Computed values

Q: What does r2SCAN meta-GGA give for La5MgZn6 intermetallic in Immm, #71?
A: The V_zz(Mg) is 0.12 ×10²¹ V/m², the EFG asymmetry parameter η at the Mg site is 0.81, the unsigned quadrupole coupling constant (QCC) of Mg is 0.594 MHz and the highest Mg NQR frequency is 0.162 MHz.

Q: What does r2SCAN meta-GGA give for Cs2SrMgF6 (cesium strontium magnesium fluoride) in P4/mmm, #123?
A: The distance between the nearest magnesium and fluorine atoms is 1.91 angstrom, the distance between the nearest strontium and fluorine atoms is 2.29 angstrom and the distance between the nearest cesium and fluorine atoms is 3.07 angstrom.

Task: estimate the r2SCAN with hybrid band edges result for amorphous Ti0.6Hf0.4O2 on monolayer WSe2 (remark: a learned potential made the glass; this method failed its lab check).
Answer: electron injection barrier -0.011 eV and hole injection barrier 3.162 eV

Task: estimate the PBEsol+DMFT at 600 K with no U on the anions, paramagnetic result for Mg3FeO4 (magnesium iron oxide) in C2/m, #12 (double counting: following, bands: pbesol, kelvin: 600).
Answer: DMFT gap in the paramagnetic phase 1.9 eV, largest screened local moment along one axis from paramagnetic DMFT 3.81 μB and largest equal-time local moment along one axis in DMFT 3.83 μB

Q: What does GW (G0W0@r2SCAN) give for thortveitite-type Mg2As2O7 in C2/m?
A: The calculated minimum direct band gap is 6.87 eV, the quasiparticle weight at the valence band maximum is 0.79, the Z(CBM) is 0.85, the calculated energy gap including spin-orbit interaction is 6.87 eV and the calculated direct band gap with SOC is 6.87 eV.

Q: What does SevenNet-l3i5+D3(BJ) (machine-learned potential) give for ordered HgSe0.5Te0.5 in I2_12_12_1, #24?
A: The average volume per atom is 32 A^3/atom.

Task: estimate the r2SCAN meta-GGA result for BaNbO2N in P4mm, #99.
Answer: Raman shift of the strongest line 311 cm-1, strongest Raman peak area as % of total spectral area 31, scattering efficiency per unit path length and solid angle of the strongest Raman peak 1000 ×10⁻⁹ per cm per sr, summed Raman efficiency ΣS_i (all peaks) 3400 ×10⁻⁹ per cm per sr and Tr(ε_∞)/3 5.36

Q: What does r2SCAN with HSE06 band edges give for N_S in rock-salt MgS in Fm-3m, #225 (in the growth environment that most promotes this defect)?
A: The formation energy with the Fermi level at midgap is 1.20 eV.

Q: What does r2SCAN meta-GGA give for Sm2Pt3Ge5 (samarium platinum germanide) in Ibam, #72?
A: The total DOS at the Fermi energy calculated with SOC is 0.23 per eV per atom.

Q: What does r2SCAN meta-GGA give for NbRhSn half-Heusler?
A: The 11 component of the elastic stiffness tensor in Voigt notation is 259 GPa, the 12 component of the elastic stiffness tensor in Voigt notation is 126 GPa and the 44 component of the elastic stiffness tensor in Voigt notation is 73.5 GPa.

Task: estimate the r2SCAN+rVV10 result for Ba2ZnP2 in Ibam (at 600 K).
Answer: median free path ℓ of the phonons that carry heat 17 nm, median v_g of heat-carrying phonons 2.0 km/s and median lifetime of the phonons responsible for heat conduction 7.1 ps

Q: What does r2SCAN meta-GGA give for BaTe4O9 in C2/c, #15?
A: The formation energy is -1.5 eV per atom.